According to PBEsol, Al2PBi (space group I-42d, no. 122) has a mean atomic volume of 25 Å³ per atom.